crystal & symmetry & system & lab value & method & remark & formation energy [eV/atom] \\
\hline
C6H12Cl4N2O2Sn & P-1, triclinic & - & - & r2SCAN+rVV10 & - & -0.53 \\
NbW2RuC4 & Cmm2, orthorhombic & - & - & PET-OMat-S (machine-learned potential) & - & -0.04 \\
Ti3IrRhIn3 & P-6 & - & - & DFT (LDA) & - & -0.55 \\
HfGeNbN4 & C222_1, orthorhombic & - & - & DFT (r2SCAN) & - & -1.00 \\
Mg6Sb2N & Fm-3m, cubic & - & - & DFT (r2SCAN) & - & -0.45 \\
orthorhombic magnesium silicon nitride & Pna2_1, orthorhombic & - & - & optB88-vdW & doubtful: it includes the strain energy of another functional's geometry & -1.38 \\
ordered W0.5Mo0.5PBr & P3m1, trigonal & - & - & rev-vdW-DF2 & - & -0.26 \\
ordered Ta0.5Nb0.5O2 & I4_1/a, tetragonal & - & - & hybrid DFT (HSE06) & - & -2.69 \\
SnHgSe2 & R3m, rhombohedral & - & - & TPSS & doubtful: it includes the strain energy of another functional's geometry & -0.18 \\
Al2Nb6O11 & C2/m, monoclinic & spin-unpolarized & - & r2SCAN+U & - & -2.69 \\
ReO3-type uranium trioxide & - & - & formation enthalpy = -1213.5 kJ/mol (δ, ReO3 structure, 298 K) & r2SCAN+U & - & -3.13 \\
Sr6IrZn2 & P2_1/c, monoclinic & - & - & DFT (r2SCAN) & - & -0.14 \\